Calculated properties

rVV10 run on XeC2O4F2 (C2/m) finished: lowest optical phonon frequency at Γ (imaginary shown as negative) = 59.62 1/cm
SevenNet-0 (machine-learned potential) run on Pt2CuZn (Pmm2) finished: lowest optical phonon frequency at Γ (imaginary shown as negative) = 19.03 1/cm
PBEsol run on Ge₂VW₃ (#123) finished: lowest optical phonon frequency at Γ (imaginary shown as negative) = 16.35 1/cm
PBEsol run on ordered In₀.₇₅Ga₀.₂₅As (#115), (110)-plane biaxial strain: -0.75% finished: lowest optical phonon frequency at Γ (imaginary shown as negative) = 44.16 1/cm
PBEsol run on Ga3NAs2 (P3m1), +1.2% biaxial strain in the (10-10) plane finished: lowest optical phonon frequency at Γ (imaginary shown as negative) = 54.29 1/cm
r2SCAN run on Mg₂PbS₃ (#164) finished: lowest optical phonon frequency at Γ (imaginary shown as negative) = 68.99 1/cm, directionally averaged lattice thermal conductivity κL at 300 K = 2.260 W/(m·K), lattice thermal conductivity perpendicular to the c axis at 300 K = 2.357 W/(m·K), κL,c(300 K) = 2.067 W/(m·K), κl,avg (300 K, no isotope scattering) = 2.273 W/(m·K)
PBEsol run on MnPd₅ (#189), applied [11̄00]–[112̄0] shear of +2.25% (remark: not the ground state) finished: lowest optical phonon frequency at Γ (imaginary shown as negative) = 100.1 1/cm
MACE-MPA-0 (machine-learned potential) run on AuBiO₈W₂ (#82) finished: lowest optical phonon frequency at Γ (imaginary shown as negative) = -44.84 1/cm
LDA run on B1 indium phosphide, uniaxially strained by -2.25% along [111] finished: lowest optical phonon frequency at Γ (imaginary shown as negative) = 178.4 1/cm
r2SCAN run on As₂Ge₂NbZr (#99), keeping the HfZrGe₂As₂ lattice finished: lowest optical phonon frequency at Γ (imaginary shown as negative) = 89.08 1/cm
PBEsol run on CGaOY (#166) finished: lowest optical phonon frequency at Γ (imaginary shown as negative) = 88.11 1/cm, ε∞ (isotropic average) = 8.357, directionally averaged long-wavelength refractive index = 2.891
HSE06 run on Ag2Au (I4/mmm), on the lattice of Pd2Au finished: lowest optical phonon frequency at Γ (imaginary shown as negative) = 94.97 1/cm
PBEsol run on HfWCu (P4/nmm) finished: lowest optical phonon frequency at Γ (imaginary shown as negative) = 76.09 1/cm
PBEsol run on BaIrO₆Rh (#149), uniaxially strained by -1% along [0001] finished: lowest optical phonon frequency at Γ (imaginary shown as negative) = 87.90 1/cm
PBEsol run on Ag2Cu2Sn (I4mm) (remark: doubtful: it relaxed to a cell whose proportions differ from the given one's by over 8%) finished: lowest optical phonon frequency at Γ (imaginary shown as negative) = 73.47 1/cm
PBEsol run on ordered Mg₀.₇₅Zn₀.₂₅O (#123) finished: lowest optical phonon frequency at Γ (imaginary shown as negative) = 146.2 1/cm, directionally averaged lattice thermal conductivity κL at 300 K = 19.49 W/(m·K), lattice thermal conductivity perpendicular to the c axis at 300 K = 21.78 W/(m·K), κL,c(300 K) = 14.91 W/(m·K), κl,avg (300 K, no isotope scattering) = 20.16 W/(m·K)
r2SCAN run on TiS (P-6m2), +2.25% shear strain between [1-100] and [0001] finished: lowest optical phonon frequency at Γ (imaginary shown as negative) = 315.3 1/cm
N12 run on Zr3TiO (Pm-3m) finished: lowest optical phonon frequency at Γ (imaginary shown as negative) = 190.7 1/cm
r²SCAN+D3(BJ) run on Hf₂SSe₂Te (#156) finished: lowest optical phonon frequency at Γ (imaginary shown as negative) = 17.50 1/cm
HISS run on LiAgGa2Se4 (I-4) finished: lowest optical phonon frequency at Γ (imaginary shown as negative) = 51.49 1/cm
HSE06 run on Na2Se (P-3m1) finished: lowest optical phonon frequency at Γ (imaginary shown as negative) = 106.8 1/cm
PBEsol run on Zr2Cu4ZnAl (P-3m1) finished: lowest optical phonon frequency at Γ (imaginary shown as negative) = 96.76 1/cm, ab-plane electron-phonon resistivity at 300 K = 24.76 μΩ·cm, c-axis electron-phonon resistivity at 300 K = 59.29 μΩ·cm, EPC constant λ = 0.229, electron mean free path at 300 K = 7.096 nm
HSE06 run on InRu₂Ta (#225) finished: lowest optical phonon frequency at Γ (imaginary shown as negative) = 146.4 1/cm
PBEsol run on Ti2WAu (Ama2) finished: lowest optical phonon frequency at Γ (imaginary shown as negative) = 75.50 1/cm, EPC constant λ = 0.451, electron mean free path at 300 K = 3.123 nm
PBEsol run on SiTa (#62), uniaxially strained by +1% along [001] finished: lowest optical phonon frequency at Γ (imaginary shown as negative) = 95.96 1/cm
HSE06 run on CoSi₂Ti₂ (#127) finished: lowest optical phonon frequency at Γ (imaginary shown as negative) = 159.3 1/cm
HSE06 run on In₂RhY (#63), (100)-plane biaxial strain: -0.8% finished: lowest optical phonon frequency at Γ (imaginary shown as negative) = 82.46 1/cm
PBE0 run on InGa3P4 (Pm), at 1.5 GPa finished: lowest optical phonon frequency at Γ (imaginary shown as negative) = 62.40 1/cm
PBEsol run on OSc₂ (#164) finished: lowest optical phonon frequency at Γ (imaginary shown as negative) = 190.8 1/cm
PBEsol run on Mo₃Sn₂V₆Zn (#71), keeping the V₆Mo₃Al₂Zn lattice finished: lowest optical phonon frequency at Γ (imaginary shown as negative) = -66.11 1/cm
r2SCAN run on L10 manganese aluminum finished: lowest optical phonon frequency at Γ (imaginary shown as negative) = 282.8 1/cm
MACE-MPA-0 (machine-learned potential) run on Cl₂K (#139) finished: lowest optical phonon frequency at Γ (imaginary shown as negative) = 45.28 1/cm